Calculated properties

formula  space group  case  theory  remark  result
Ba3GeN  #221  -  DFT (r2SCAN)  -  V/N 32.4 A^3/atom
HgCd2S3  #9  -  r2SCAN+rVV10 shifted to the HSE06 gap  -  refractive index nb at 589 nm 2.65; index of refraction at 589 nm along a principal axis tilted 6° from a 2.65; refractive index approximately perpendicular to (001) at a wavelength of 589 nm 2.66
C18H10N2SSe  #31  -  r2SCAN+rVV10  -  distance to the convex hull 242 meV per atom; cohesion energy 5.45 eV per atom; density 1.81 g/cm3
Ca7In3O2  Cmmm  (010) surface, ending in Ca over In and, on the other side, ending in Ca2O over CaIn  DFT (r2SCAN)  -  surface energy γ̄ (mean of top and bottom surfaces) 0.70 J/m2; mean direction-averaged surface stress (tensile positive) 1.0 N/m
Fm-3m Co2MnSi(111) on Fm-3m CdF2(111)  -  -  r2SCAN+rVV10  this method failed a lab check: work of separation  work of separation (WoS) 1.47 J/m2
Pa(BH4)3  Fm-3c  -  DFT (r2SCAN)  -  saturation magnetization 0.12 T
magnesium titanate (10−14)–titanium nitride (001) interface  -  -  r2SCAN+rVV10  this method failed a lab check: a work of adhesion's change between two substrates  interfacial cleavage energy 0.85 J/m2; work of adhesion Wad (at most 2γ_metal) 0.85 J/m2; wetting angle θ 122 °
Au6Ga2Sb  #12  -  DFT (r2SCAN)  -  interband ε2 at 3 eV 8.6; interband ε2 at 5 eV 5.3
SrCaV2O6  #26  -  r2SCAN+U  -  mean Bader basin volume V_Bader of Sr 14.8 Å³; mean Bader basin volume V_Bader of Ca 11.5 Å³; mean Bader basin volume V_Bader of V 6.7 Å³; mean Bader basin volume V_Bader of O 12.0 Å³
Ge3Mo2O12  #14  -  r2SCAN+rVV10  -  E_form -1.94 eV per atom
Ba4SrNb3O12  Im-3m  -  DFT (r2SCAN)  -  real permittivity ε′ at 633 nm 3.9; imaginary part of the dielectric function at 633 nm 0.05
LiAg4Cl7  #8  -  DFT (r2SCAN)  -  electric field gradient Vzz at Li 0.02 ×10²¹ V/m²
amorphous Ge–As–Te (18 at.% Ge, 30 at.% As and 52 at.% Te)  -  -  r2SCAN+rVV10  a learned potential made the glass; this method failed its lab check; its conductivities tend to be low  κAF at 300 K 0.128 W m-1 K-1; thermal diffusivity a (T = 300 K) 0.104 mm²/s
MgHf2Au6  C2/m  -  DFT (r2SCAN)  -  hafnium 5d density of states at the Fermi energy per eV per hafnium atom 0.72; gold 5d density of states at the Fermi energy per eV per gold atom 0.051
Y2Zr5N8  #12  -  DFT (r2SCAN)  -  density 6.18 g/cm3; energy above the convex hull of competing phases 86 meV per atom; cohesion energy 6.84 eV per atom; density of states at the Fermi level 0.15 per eV per atom
SiP  C2/m  -  r2SCAN+rVV10  -  m*_DOS,h 2.3 mₑ; effective DOS Nv (T = 300 K) 8.5e+19 per cm³; VB1–VB2 splitting 0.45 eV
YFe2In  Pmma  -  DFT (r2SCAN)  -  V/N 18.8 A^3/atom
Y2Mg3Cu2  #12  -  DFT (r2SCAN)  -  C46 3.3 GPa
BaAu2P4  Fddd  Si on P's site  r2SCAN with HSE06 band edges  -  zero-phonon line for electron capture in charge state 0 0.41 eV; relaxation energy for electron capture in charge state 0 0.25 eV; average vibrational quantum for electron capture by a centre of charge 0 26 meV; lower bound on the electron–phonon coupling strength (Huang–Rhys S) for electron capture at defect charge 0 9.5; classical electron capture barrier ΔEb (initial charge 0) 0.03 eV
Co6Ni2B  #123  double counting: fixed, bands: pbesol, kelvin: 600  PBEsol+DMFT at 600 K with a fixed double counting, paramagnetic  -  band gap of the paramagnetic state from DMFT 0.0 eV; DMFT mass enhancement 1/Z 3.07; DMFT-calculated electronic heat capacity coefficient per f.u. 181.7 mJ/(mol K²); max. long-lived local moment mz (DMFT, PM phase) 1.39 Bohr magnetons; largest equal-time local moment ⟨m_z²⟩^(1/2) from dynamical mean-field theory (DMFT) 1.82 Bohr magnetons
Re3N  #194  dilute O solute  DFT (r2SCAN)  -  enthalpy of solution of O substituting for N -1.16 eV; E_sol(O_N) at the solubility limit 1.31 eV; volume change per O atom substituting for N 3.0 Å³
Cs3ThPu2Te6  #12  -  r2SCAN+rVV10  -  V/N 41.4 A^3/atom
CrRu2Si  R-3m  -  SevenNet-l3i5 (machine-learned potential)  -  V/N 13.0 A^3/atom
BaPt(CN)4·4H2O  #15  -  r2SCAN+rVV10  -  C46 -1.3 GPa